Calculated properties

[HSE03] ZnCs2Cl3F2 [Amm2]: unit cell volume (16 atoms) = 452.9 Å³
[DFT (PBEsol)] Mg36TcIr17 [P4/mmm]: unit cell volume = 890.5 Å³, number of atoms in the cell = 54
[r2SCAN meta-GGA] Rb3YbV2O8 [P-3m1]: unit cell volume = 240.9 Å³, number of formula units Z = 1
[rigid-ion Morse (force field)] SnZn2SiO6 [R3]: unit cell volume (hexagonal axes) = 295.9 Å³, number of formula units Z = 3